Task: estimate the DFT-r2SCAN result for MoAs2 (C2/m, monoclinic).
Answer: shortest bond length from Mo to its first coordination sphere 2.578 Å and maximum first-shell bond length around molybdenum 3.326 Å